Computed values

| Formula | Symmetry | Case | Method | Median mean free path Λ of thermal energy carriers [nm] | Median velocity of the phonons responsible for heat conduction [km s⁻¹] | τ_median of heat-conducting phonons [ps] |
|---|---|---|---|---|---|---|
| orthorhombic Ga2Se3 | Imm2 | at T = 600 K | r²SCAN+rVV10 | 20 | 1.9 | 10 |
| melilite-type Ba2MgGe2O7 | - | at T = 600 K | r2SCAN meta-GGA | 19 | 2.4 | 6.4 |
| AgMg2F5 | Cmcm | at 300 K | r2SCAN meta-GGA | 15 | 2.3 | 6.6 |
| V2P4S13 | P-1 | at T = 300 K | r²SCAN+rVV10 | 32 | 2.1 | 14 |
| AlVMoO6 | P4_2nm | at T = 300 K | r²SCAN+U | 31 | 4.3 | 5.2 |
| AgCr2Se4 | Fd-3m | at 300 K | r2SCAN meta-GGA | 91 | 1.8 | 30 |
| Co2TeO6 | P4_2/mnm | at T = 300 K | r²SCAN+U | 100 | 4.4 | 22 |
| LaY2ScSe6 | R3 | at T = 600 K | r²SCAN+rVV10 | 20 | 1.9 | 8.7 |